Computed values

- NaMnZnGe2 [P4/nmm]: r2SCAN meta-GGA volume of the unit cell (Z = 2) 189.2 Å³